* Ca$_2$AgCoF$_8$ in Cmmm, #65: r2SCAN+U (remark: has imaginary modes; without LO-TO splitting) highest-frequency Γ mode without LO–TO splitting 483 cm^-1
* BiSeO in I4/mmm: PBEsol+D3 (remark: without LO-TO splitting) highest-frequency Γ mode without LO–TO splitting 411 cm^-1
* CdHg$_3$S$_2$Te$_2$ in R3m, #160: Stillinger-Weber (force field) (remark: without LO-TO splitting) highest-frequency Γ mode without LO–TO splitting 328 cm^-1
* MnFe$_3$Co$_3$ in Fmm2, #42: PBEsol (remark: without LO-TO splitting) highest-frequency Γ mode without LO–TO splitting 314 cm^-1